First-principles data

| compound | space group | functional | result |
|---|---|---|---|
| LuZn₄ | #139 | PET-OMAD-S (machine-learned potential) | unit-cell volume (10 atoms) 164.2 Å³; volume per atom 16.42 Å³ |
| Sr₃SnH₂ | #63 | PET-OMat-S (machine-learned potential) | unit-cell volume 653.7 Å³; number of atoms in the cell 24 |
| Nb₂InC | #166 | DFT-PBEsol | unit-cell volume (hexagonal axes) 383.0 Å³; number of formula units Z 6 |
| Hf₃NbCN₂ | #107 | DFT-r2SCAN | unit-cell volume (Z = 2) 185.1 Å³; volume per atom 13.22 Å³ |
| CuAuInAlTe₄ | #5 | DFT-r2SCAN | unit-cell volume (16 atoms) 482.3 Å³; volume per atom 30.14 Å³ |
| Pb₃Be₃S₂Se₄ | #99 | DFT-PBE | unit-cell volume (Z = 1) 283.9 Å³ |
| Cs₂Rb₃CuSb₂ | #160 | DFT-r2SCAN | unit-cell volume (hexagonal axes, Z = 3) 998.1 Å³ |
| Mg₂CdZnO₄ | #166 | MACE-MPA-0 (machine-learned potential) | unit-cell volume (hexagonal axes) 257.2 Å³; number of formula units Z 3; volume per atom 10.72 Å³ |
| sigma-Ta2Al | P42/mnm | optB88-vdW | unit-cell volume (30 atoms) 512.4 Å³ |
| Sn4Se3S | Pm-3m | PET-OMat-S (machine-learned potential) | unit-cell volume 216.7 Å³; number of atoms in the cell 8 |
| ordered GaP₀.₇₅As₀.₂₅ | #115 | GFN1-xTB (tight binding) | unit-cell volume (8 atoms) 182.9 Å³; volume per atom 22.87 Å³ |
| Na₂CdPbO₄ | #121 | DFT-r2SCAN | unit-cell volume 264.2 Å³; number of atoms in the cell 16 |